Compound; Space group; Functional; Lowest q = 0 optical phonon frequency ν_opt (minus sign if imaginary) [cm-1]
RhPSe; P213, No. 198; LDA; 144.2